First-principles data

GGA-PBEsol predicts that Hf$_4$ZrSc$_3$Si$_4$Ge$_4$ [Cm] has a unit cell volume of 561.7 Å³, a number of formula units Z of 2 and a volume per atom of 17.55 Å³. MACE-MPA-0 (machine-learned potential) predicts that InGa$_3$N$_4$ [P3m1] has a unit-cell volume of 202.7 Å³ and a number of formula units Z of 2. GGA-PBEsol predicts that AcRuCoO$_6$ [P-31m] (remark: doubtful) has a unit cell volume (Z = 2) of 232.4 Å³. GGA-PBEsol gives Cd$_2$ZnS$_3$ [P3m1] a unit-cell volume of 136.8 Å³ and a number of atoms in the cell of 6. HSE predicts that CrPt$_2$Ni [P4/mmm] has a cell volume V of 56.14 Å³, a number of atoms in the cell of 4 and a volume per atom of 14.03 Å³. r²SCAN gives TaWB$_6$ [R3m] a volume of the conventional unit cell (hexagonal axes, Z = 3) of 226.8 Å³ and a volume per atom of 9.450 Å³. DFT-LDA gives TaVS$_5$ [Pm] a conventional cell volume of 136.2 Å³, a number of formula units Z of 1 and a volume per atom of 19.46 Å³. r2SCAN+rVV10 gives Sr2NHF2 [No. 156] a unit-cell volume (6 atoms) of 88.74 Å³ and a volume per atom of 14.79 Å³. r²SCAN gives NaPaO$_3$ [Pm-3m] a conventional cell volume (5 atoms) of 81.15 Å³. r2SCAN+rVV10 predicts that YbIBr [I4/m] has a cell volume (Z = 8) of 940.3 Å³ and a volume per atom of 39.18 Å³. MS2 gives Ca$_{12}$Al$_{14}$O$_{33}$ [I-4] a volume of the conventional unit cell of 1713 Å³ and a number of atoms in the cell of 118. r²SCAN gives HfTaZnGa$_4$Ge [P2] a unit cell volume (8 atoms) of 128.3 Å³.